Calculated properties

ZrInSn2 intermetallic (P4/mmm); HSE; lowest optical-branch frequency at the BZ center (negative for an imaginary mode) 51.67 1/cm
Al3AsSb2 (P3m1); PET-MAD-S 1.6 (machine-learned potential); lowest optical-branch frequency at the BZ center (negative for an imaginary mode) 48.97 1/cm; average lattice thermal conductivity at 300 K 31.95 W/(m·K); in-plane (⊥ c) lattice thermal conductivity at 300 K 34.33 W/(m·K); lattice thermal conductivity κL along c at 300 K 27.18 W/(m·K); average lattice thermal conductivity of the isotopically pure crystal at 300 K 32.52 W/(m·K)
MnFr2I2Cl4 (I4/mmm), -0.5% biaxial strain parallel to (001); GGA-PBEsol; lowest optical-branch frequency at the BZ center (negative for an imaginary mode) 32.68 1/cm
Sn5Se4Te (Immm); r²SCAN; lowest optical-branch frequency at the BZ center (negative for an imaginary mode) -65.86 1/cm
tetraarsenic pentasulfide (P2_1), keeping the P4S5 lattice; rVV10; lowest optical-branch frequency at the BZ center (negative for an imaginary mode) 34.41 1/cm
Ag2GeTeO6 (R3); r²SCAN; lowest optical-branch frequency at the BZ center (negative for an imaginary mode) 79.15 1/cm
MgH4O2Cl2 (C2/m); GGA-PBEsol; lowest optical-branch frequency at the BZ center (negative for an imaginary mode) 46.85 1/cm; mean electronic dielectric constant ε∞ 2.607; n_avg (long-wavelength limit, mean over directions) 1.615
ScCd3AlO6 (scandium cadmium aluminum oxide) (R3m); r²SCAN; lowest optical-branch frequency at the BZ center (negative for an imaginary mode) 24.35 1/cm